{"compound": "a-Zr₅₁P₂₀Ta₁₉Cu₁₀", "method": "r2SCAN", "remark": "a learned potential made the glass", "vibrational entropy at 300 K [k_B per atom]": 4.13, "zero-point energy [meV/atom]": 31.7}